DFT results

Crystal  Symmetry  Functional  Result
Zr<sub>2</sub>PdGe<sub>2</sub>  P4/mbm, No. 127  DFT (PBEsol)  unit cell volume (Z = 2) 174.6 Å³; volume per atom 17.46 Å³
LiYbAg<sub>2</sub>P<sub>2</sub>  P-3m1, No. 164  BEEF-vdW  cell volume V (Z = 1) 105.4 Å³
Zr<sub>2</sub>IrSn  Fm-3m, No. 225  r2SCAN meta-GGA  unit-cell volume 320.3 Å³; number of atoms in the cell 16
NiAu<sub>2</sub>  C2/m, No. 12  DFT (PBEsol)  unit cell volume 177.5 Å³; number of formula units Z 4; volume per atom 14.79 Å³